DFT results

## ordered Ge0.25Sn0.75O2 (Immm, orthorhombic)
MACE-MPA-0 (machine-learned potential) results
unit cell volume: 284.0 Å³
number of atoms in the cell: 24

## Sr2Au3Sn (Imm2)
DFT (r2SCAN) results
unit cell volume: 333.5 Å³
number of atoms in the cell: 12
volume per atom: 27.79 Å³

## PdBrCl (C2/m, monoclinic)
r²SCAN+rVV10 results
unit cell volume: 296.8 Å³
number of formula units Z: 4
volume per atom: 24.73 Å³

## SnP2S6 (R3, rhombohedral)
r²SCAN+D3 results
unit cell volume (hexagonal axes): 609.4 Å³
number of atoms in the cell: 27

## Ca2ZnCrN4 (Pmn21)
DFT (r2SCAN) results
unit cell volume: 211.5 Å³
number of formula units Z: 2

## CuZn2AlPo4 (Pmn21, orthorhombic)
DFT (r2SCAN) results
unit cell volume: 498.1 Å³
number of atoms in the cell: 16

## ordered In0.25Ga0.75P0.75As0.25 (P3m1, trigonal)
DFT (LDA) results
unit cell volume: 172.7 Å³
number of atoms in the cell: 8

## Nb2Pb15S3 (P-6m2, hexagonal)
r²SCAN+rVV10 results
unit cell volume (Z = 1): 539.6 Å³